First-principles data

[r2SCAN] Sr2ZrTiO6 (space group P4/mmm): conventional cell volume = 131.5 Å³, number of formula units Z = 1
[r2SCAN] Li2Pd5Te (space group I4/mmm): conventional cell volume = 241.1 Å³, number of formula units Z = 2, volume per atom = 15.07 Å³